First-principles data

formula	symmetry	case	method	remark	result	experimental value
Si5Sn	Cmmm, #65	-	DFT-PBEsol	-	theoretical density 4.273 g/cm³; mean nearest-neighbour distance 2.607 Å; lattice constant a 4.708 Å; unit cell dimension b 9.233 Å; length of lattice vector c 4.633 Å; average distance from the Si site to its 12 nearest neighbors 2.910 Å	-
FePd12Pt3	Im-3m	-	DFT-r2SCAN	-	theoretical density 13.38 g/cm³; energy above the convex hull of competing phases 24 meV per atom; E_coh 4.49 eV per atom; electronic density of states at the Fermi level N(EF) 1.21 per eV per atom	-
TiV4O12	P2_13, #198	-	r2SCAN+U	-	theoretical density 2.75 g/cm³; energy above the convex hull of competing phases 41 meV per atom	-
Cd2Zn2PSeSBr	P21	-	DFT-r2SCAN	-	theoretical density 4.81 g/cm³; energy above the convex hull of competing phases 33 meV per atom; E_coh 2.59 eV per atom	-
NaBaSb	P-62m, #189	-	DFT-r2SCAN	-	theoretical density 4.39 g/cm³; energy above the convex hull of competing phases -76 meV per atom; E_coh 2.96 eV per atom	-
Li2Cu9NiGa4S16	P-42m	-	DFT-r2SCAN	-	theoretical density 4.11 g/cm³; energy above the convex hull of competing phases 28 meV per atom; E_coh 3.79 eV per atom; electronic density of states at the Fermi level N(EF) 0.48 per eV per atom	-
amorphous Zr54Ta27Ti19 oxide	-	-	r2SCAN+rVV10	a learned potential made the glass	mass per unit volume 5.95 g/cm³	-
amorphous Hf46Al38Si16 oxide	-	-	r2SCAN+rVV10	a learned potential made the glass	mass per unit volume 6.31 g/cm³	-
1T-titanium dichloride	-	-	r2SCAN+rVV10	-	theoretical density 3.03 g/cm³; energy above the convex hull of competing phases 18 meV per atom; E_coh 4.36 eV per atom	density = 3.13 g/cm³ (298 K, printed as relative density)
YLuZrP3	Cmcm, #63	-	DFT-r2SCAN	-	theoretical density 6.023 g/cm³; mean nearest-neighbour distance 2.695 Å; lattice constant a 5.486 Å; unit cell dimension b 16.42 Å; length of lattice vector c 5.484 Å; average nearest-neighbor distance around Y (CN = 6) 2.761 Å	-
Zr2CuZn6	P6/mmm, #191	-	DFT-r2SCAN	-	theoretical density 7.448 g/cm³; mean nearest-neighbour distance 2.581 Å; lattice constant a 7.602 Å; length of lattice vector c 2.843 Å; average distance from the Cu site to its 14 nearest neighbors 2.835 Å	-
In6Se3S4	R3	-	DFT-r2SCAN	-	theoretical density 5.67 g/cm³; energy above the convex hull of competing phases 108 meV per atom; E_coh 3.21 eV per atom; electronic density of states at the Fermi level N(EF) 0.31 per eV per atom	-
CaLaFeSnO6	Pc, #7	-	r2SCAN+U	-	theoretical density 6.01 g/cm³; energy above the convex hull of competing phases 30 meV per atom	-
WMoIrCu	Pmmm, #47	-	DFT-r2SCAN	-	theoretical density 15.58 g/cm³; mean nearest-neighbour distance 2.682 Å; lattice constant a 3.733 Å; unit cell dimension b 3.853 Å; length of lattice vector c 3.969 Å; average distance from the Cu site to its 12 nearest neighbors 2.724 Å	-
BeFeGeO4	R3, #146	-	r2SCAN+U	-	theoretical density 4.16 g/cm³; energy above the convex hull of competing phases 48 meV per atom	-
TiTa2V2C4As	P6_3/mmc, #194	-	DFT-r2SCAN	-	theoretical density 9.39 g/cm³; energy above the convex hull of competing phases 5 meV per atom; E_coh 7.08 eV per atom; electronic density of states at the Fermi level N(EF) 0.26 per eV per atom	-
Ni4Co4Si3Ge	Pm	-	DFT-r2SCAN	-	theoretical density 8.121 g/cm³; mean nearest-neighbour distance 2.296 Å; lattice constant a 4.961 Å; unit cell dimension b 3.669 Å; length of lattice vector c 7.049 Å; lattice angle β of the conventional cell 90.10 deg	-
Ti3AuN	Pm-3m	+1% biaxial strain in the (001) plane	DFT-r2SCAN	-	theoretical density 8.368 g/cm³; mean nearest-neighbour distance 2.227 Å; shortest N–neighbor distance in the first coordination shell 2.035 Å; longest N–neighbour distance in the first coordination sphere 2.079 Å; (001) out-of-plane strain -1.122 %	-
Au6GaGe	P-1	-	DFT-r2SCAN	-	theoretical density 15.4 g/cm³	-
Sn7C	Pmm2, #25	-	DFT-r2SCAN	-	theoretical density 5.912 g/cm³; mean nearest-neighbour distance 2.530 Å; lattice constant a 4.345 Å; unit cell dimension b 8.801 Å; length of lattice vector c 6.192 Å; average distance from the Sn site to the atoms in its nearest-neighbour shell 2.727 Å	-
Ti2Ni3Si	P6_3/mmc, #194	-	DFT-r2SCAN	-	theoretical density 6.71 g/cm³; energy above the convex hull of competing phases 19 meV per atom; E_coh 5.30 eV per atom; electronic density of states at the Fermi level N(EF) 0.86 per eV per atom	-
SrFe2O6	P6_3/mcm, #193	-	DFT-r2SCAN	not the ground state	theoretical density 4.395 g/cm³; mean nearest-neighbour distance 1.915 Å; lattice constant a 4.875 Å; length of lattice vector c 10.84 Å; average distance from the Fe site to its 6 nearest neighbors 1.841 Å	-
Si8Te7Se	R3m, #160	-	r2SCAN+rVV10	-	theoretical density 5.08 g/cm³; energy above the convex hull of competing phases 341 meV per atom; E_coh 3.45 eV per atom	-
MgGaAlS4	I-4, #82	-	DFT-r2SCAN	-	theoretical density 2.67 g/cm³; energy above the convex hull of competing phases 8 meV per atom; E_coh 4.09 eV per atom	-